First-principles data

HSE06 gives Ba3SrSb2 (space group Immm) a calculated electronic band gap of 0.00 eV.
r2SCAN+rVV10 shifted to the HSE06 gap gives Li3Mg5PbBi3 (space group #160) a static refractive index n(0) of 3.49, an ε∞ of 12.2, a n(589 nm) of 4.42, a long-wavelength birefringence of 0.078, a birefringence at 589 nm of 0.029 and a direct absorption onset at α = 1 μm⁻¹ of 1.02 eV.